Computed values

* Li2ZnGa3 (R-3m): r²SCAN ΔHf -0.19 eV atom⁻¹